First-principles data

According to r2SCAN+rVV10, Ti2GaN(0001) [P63/mmc] deposited on ZnS(110) [F-43m] (remark: this method failed a lab check: work of separation) has a work of separation (WoS) of 2.89 J/m².
At the r2SCAN+rVV10 level, Rh(111) on MgSiN2(010) (β-NaFeO2 structure) (remark: this method failed its lab check) shows an interfacial cleavage energy of 2.31 J/m², an effective work of adhesion min(W_sep, 2γ_metal) of 2.31 J/m² and a contact angle θ of 98 deg.
According to r2SCAN+rVV10, Ge2Sb2Te5(0001) [P-3m1] deposited on Zr3GeO8(001) [I-42m] has a work of separation (WoS) of 0.34 J/m², a minimum interfacial distance of 3.25 angstrom and a potential step due to the interface dipole of -0.19 eV.
According to r2SCAN+rVV10, P-43m Cu3NbSe4(110) on Ia-3 AgSbF6(110) has a work of separation (WoS) of 0.31 J/m², a minimum interfacial distance of 2.00 angstrom and a potential step due to the interface dipole of -0.85 eV.